Calculated properties

At the PET-OMat-S (machine-learned potential) level, the (10-10) surface of SrNi2Ge (R-3m) (9.4 Å film) shows an E_surf of 1.27 J m⁻². According to r2SCAN meta-GGA, La4Ir2Zn (Cm) has a lanthanum 5d occupation number per atom of 2.2, a La 5d-band center vs. E_F (occupied states) of -2.06 eV, a lanthanum 4f occupation number per atom of 0.2, a La 4f-band center vs. E_F (occupied states) of -1.99 eV, an iridium 5d occupation number per atom of 8.0 and an Ir 5d-band center vs. E_F (occupied states) of -2.60 eV. At the r2SCAN+rVV10 shifted to the HSE06 gap level, CH3NH3C4H5O6 (#1) shows a n_∞ of 1.56, an electronic part of the relative permittivity (ε_el) of 2.43, a n at 589 nm of 1.57, a long-wavelength birefringence of 0.106, a birefringence at 589 nm of 0.111 and a V_d of 66. At the Stillinger-Weber (force field) level, Cd2Hg2Te3S (#1) (-3% uniaxial strain along [001]) shows a strain energy per atom of 3.571 meV atom⁻¹ and a uniaxial stress σ (positive in tension) of -1.187 GPa. At the PBEsol+D3(BJ) level, cesium bismuth oxide (Cs2Bi2O5) (#1) (remark: doubtful: it includes the strain energy of another functional's geometry) shows an enthalpy of formation of -1.32 eV per atom. At the r2SCAN meta-GGA level, titanium cobalt boride (TiCoB) (#189) (remark: metallic, and in good metals electrons carry most of the heat) shows a bulk/shear modulus ratio of 1.40, a P-wave velocity V_P of 8.73 km/s, a transverse sound velocity of 5.28 km/s, an average sound velocity of 5.84 km/s, a θ_Debye of 804 K and a κ_min of 2.3 W/m-K. According to r2SCAN meta-GGA, potassium tetrabromogallate (KGaBr4) (#161) has a r²SCAN bandgap excluding SOC of 4.21 eV. At the r2SCAN meta-GGA level, NaPO3 (P-1) shows a DOS effective mass m_d* of the conduction band of 0.53 mₑ, a conduction-band effective DOS at 300 K of 9.7e+18 cm^-3, an energy separation to the next conduction band of 1.99 eV, an effective mass of a hole (m*_h) of 17 mₑ, a valence-band density-of-states effective mass of 15 mₑ and an effective density of states in the valence band at 300 K of 1.4e+21 cm^-3. At the r2SCAN meta-GGA level, the intermetallic Ag2HfIn (111) surface (#225) shows an E_surf of 1.19 J m⁻². According to r2SCAN meta-GGA, the 119Sn Mössbauer effect in intermetallic Ba2ZnIn3Sn4 (#115) has a mean IS (vs. CaSnO3 or SnO2) of 2.20 mm/s. At the HSE06 hybrid DFT level, Li2Mg2TlGaO6 (#5) shows a minimum optical phonon frequency ω_min at the Γ point (imaginary modes negative) of 122.0 cm^-1. According to r2SCAN+U+rVV10, CsMnI2Cl (#123) has a valence-band separation E_v1 − E_v2 within the VBM spin channel of 0.18 eV.